DFT results

compound	space group	functional	result
FeGa2Al	P42/mnm	DFT (r2SCAN)	unit cell volume (Z = 4) 246.9 Å³
SbGaAs<sub>2</sub>	R3m	DFT-PBE	cell volume (hexagonal axes, 12 atoms) 360.9 Å³
Pb<sub>5</sub>Ta<sub>4</sub>O<sub>15</sub>	P-3c1	DFT (r2SCAN)	volume of the conventional unit cell 649.0 Å³; number of atoms in the cell 48
Li<sub>2</sub>AuAs	Cmcm	DFT (r2SCAN)	unit cell volume 282.0 Å³; number of formula units Z 4